- tetragonal lead bismuth oxybromide in I4mm: r2SCAN with spin-orbit coupling valley splitting at the valence band maximum (r2SCAN) 39 meV